First-principles data

## BaMgAsF (P4/nmm), electrons
HSE06 + spin-orbit coupling results
Seebeck coefficient S at T = 300 K and doping concentration 1e+18 cm⁻³: -397 μV K⁻¹
Seebeck coefficient S at T = 300 K and doping concentration 1e+19 cm⁻³: -208 μV K⁻¹
Seebeck coefficient S at T = 300 K and doping concentration 1e+20 cm⁻³: -70 μV K⁻¹

## tetragonal Ba2Lu2O5 (barium lutetium oxide) (P4/mmm), hole transport
r2SCAN + spin-orbit coupling results
Seebeck coefficient S at T = 300 K and doping concentration 1e+18 cm⁻³: 674 μV K⁻¹
Seebeck coefficient S at T = 300 K and doping concentration 1e+19 cm⁻³: 476 μV K⁻¹
Seebeck coefficient S at T = 300 K and doping concentration 1e+20 cm⁻³: 282 μV K⁻¹
Seebeck coefficient S at T = 300 K and doping concentration 1e+21 cm⁻³: 114 μV K⁻¹